Within PBEsol, trigonal Zr$_2$CN (space group P3m1) is found to have a ρ$_{ph}$(300 K) in the ab plane of 15.53 μΩ cm, a ρ$_{ph}$(300 K) along c of 21.36 μΩ cm, an EPC constant λ of 0.514 and a mean free path of electrons at room temperature of 7.707 nm. Pd2AuAl (space group P4/mmm) was studied in r2SCAN, where its ρ$_{ph}$(300 K) in the ab plane equals 6.385 μΩ cm, its ρ$_{ph}$(300 K) along c equals 5.596 μΩ cm, its EPC constant λ equals 0.227 and its mean free path of electrons at room temperature equals 19.73 nm.